Simulation summary

## NiPd2Ag2 (space group R-3m)
r²SCAN results
maximum local magnetic moment: 1.12 μ_B
saturation magnetisation μ_0M_s: 0.00 T
magnitude of the spin polarization at the Fermi level: 0.00 %
min(E_non-FM) − EFM: -7 meV per magnetic atom

## La3CoNi (space group C2/m)
r²SCAN results
Co atomic magnetic moment μ(Co): 0.19 μ_B
Ni atomic magnetic moment μ(Ni): 0.04 μ_B

## AlNbHf2 (space group P4/mmm)
r²SCAN results
bulk modulus: 121 GPa

## GaPd2Pr (space group Pnma)
r²SCAN results
mean atomic volume: 19 Å³ per atom

## SrV3B4O12 (space group P1)
PBEsol+U results
highest polar LO phonon frequency: 1357 cm^-1

## Sr2SeO4F2 (space group C2/c)
r²SCAN results
G-modulus: 21.7 GPa
elastic modulus (E): 58.9 GPa
negative ratio of transverse to axial strain: 0.36
D_calc: 4.53 g/cm^3
K: 68.8 GPa
universal anisotropic index: 4.3

## Au2SnTe3 (space group C2/m)
r²SCAN+rVV10 results
DOS(EF) (with SOC): 0.44 per eV per atom

## CdHoCsTe3 (space group Cmcm)
r²SCAN+rVV10 results
ratio of bulk modulus to shear modulus: 1.50
longitudinal sound velocity: 2.66 km/s
transverse speed of sound: 1.58 km/s
mean acoustic wave velocity: 1.75 km/s
Debye temperature θD: 157 K
amorphous limit of the lattice thermal conductivity: 0.29 W m⁻¹ K⁻¹

## ZnTa2O6 (space group Imm2)
r²SCAN results
mean Bader effective charge QB of Zn: 1.37 e
mean Bader effective charge QB of Ta: 3.06 e
mean Bader effective charge QB of O: -1.25 e

## Pd40CrMg8Sb7 (space group I4/mmm), NM calculation
r²SCAN results
mean atomic volume: 17 Å³ per atom

## tetragonal BaTiO3(210)/trigonal Te(10-10) junction
r²SCAN+rVV10 results
minimum distance across the interface d_min: 2.07 Å

## rock-salt MgS
r²SCAN results
ratio of bulk modulus to shear modulus: 1.39
longitudinal sound velocity: 7.67 km/s
transverse speed of sound: 4.65 km/s
mean acoustic wave velocity: 5.14 km/s
Debye temperature θD: 588 K
amorphous limit of the lattice thermal conductivity: 1.4 W m⁻¹ K⁻¹

## AlPdCaSi2 (100) surface (space group I-4m2), slab thickness = 8.1 Å
LDA results
remark: doubtful: it includes the strain energy of another functional's geometry
surface formation energy: 1.3 J/m²

## RhCr3 (110) surface (space group Pm-3n), terminated by a half-occupied layer of Rh over Cr
r²SCAN results
average surface energy: 2.24 J/m²
mean tensile surface stress τ (in-plane average): 0.7 N/m

## Hf0.51Si0.38Al0.11O1.945 glass
r²SCAN+rVV10 results
remark: a learned potential made the glass; this method failed its lab check; its conductivities tend to be low
Allen-Feldman thermal conductivity at room temperature: 0.679 W m⁻¹ K⁻¹
thermal diffusivity at room temperature: 0.307 mm²/s

## SnNa2K3P3 (space group Cmce), v_K center, 16g (0.17, 0.23, 0.82)
r²SCAN+rVV10 with HSE06 band edges results
remark: further charges may be stable
emission FWHM at room temperature for electron capture in charge state 0: 0.32 eV

## Ga2SSe2 (space group R3m)
r²SCAN-L results
near-Fermi-level density of states (DOS, window half-width ≈ 0.2 eV): 0.190 states/eV per atom

## SnFeCu2Se4 (110) surface (space group I-42m), terminated by Se over 2 Cu
r²SCAN results
electron work function: 5.4 eV

## NiK3F6 (space group I4/m)
r²SCAN+U results
average electron effective mass: 17.00 m_e

## SnPu2KBr8 (space group P2/m)
r²SCAN+rVV10 results
mean atomic volume: 36 Å³ per atom

## Al2AgNi3Hf2 (space group P3m1)
r²SCAN results
electronic density of states at the Fermi level N(EF): 0.26 per eV per atom

## GaInS3 (space group Cmc21), -0.5% uniaxial deformation along [001]
r²SCAN+D3(BJ) results
average electron effective mass: 0.24 m_e

## cubic LaS(100)/orthorhombic V3B4(110) junction, lattice match 2
r²SCAN+rVV10 results
work of interfacial separation: 2.19 J/m²
minimum distance across the interface d_min: 2.55 Å
contact potential difference: -2.79 eV

## Pt2NiAgCu8 (space group P2/m), neutral Cu-on-Pt antisite, 24-atom cell
r²SCAN results
average displacement of first-nearest-neighbor atoms away from the defect site: -0.033 Å
greatest distance moved by any host atom: 0.065 Å